cubic Ba2HfTiO6 (Fm-3m) was studied in r²SCAN, where its highest pure quadrupole resonance frequency of oxygen equals 0.266 MHz.
tetragonal Ti2NiPt2CuZn2 (P-4m2) was studied in r²SCAN, where its highest pure quadrupole resonance frequency of zinc equals 0.282 MHz.
cubic Ra2PtCmO6 (Fm-3m) was studied in r²SCAN, where its highest pure quadrupole resonance frequency of oxygen equals 1.98 MHz.